Within r²SCAN, In3O4 (Fd-3m, #227) is found to have an elastic constant (C11) of 193 GPa, an elastic constant (C12) of 117 GPa and an elastic constant (C44) of 33.8 GPa.
NiTeSe4 (P-1, #2) (constrained to the PtTeSe4 lattice) was studied in rVV10, where its lowest optical phonon at the zone centre (negative if imaginary) equals 60.04 cm⁻¹.
C8H6O2 (P2_1/c, #14) was studied in HSE06+D3(BJ) (remark: doubtful: the cell may not be fully relaxed), where its volume equals 10.3 Å³ per atom.
Within r2SCAN+DMFT at 600 K with a fixed double counting, paramagnetic, Nb3V2Te4 (Cm, #8) (double counting: fixed, bands: r2scan, kelvin: 600) is found to have a paramagnet's gap by DMFT of 0.0 eV, a paramagnet's largest lasting local moment along one axis by DMFT of 1.42 μB and a largest instantaneous local moment along one axis by DMFT of 2.27 μB.
NaCa2YCl8 (P2/m, #10) was studied in HSE06, where its calculated band gap equals 6.23 eV.
Within r²SCAN, BaTa(BF4)F6 (P2/c, #13) is found to have an electrons per atom (filled shells, Ba 5p) of 6.0, a band centre from the valence band top (filled shells, Ba 5p) of -8.10 eV, an electrons per atom (filled shells, Ta 5d) of 2.0, a band centre from the valence band top (filled shells, Ta 5d) of -3.01 eV, an electrons per atom (filled shells, B 2p) of 0.8 and a band centre from the valence band top (filled shells, B 2p) of -3.94 eV.
the WIr/ZnO (0001) interface was studied in r²SCAN, where its interface energy equals 2.36 J/m².
Within r²SCAN, LiCuCdF6 (P-31c, #163) is found to have a calculated band gap of 2.01 eV.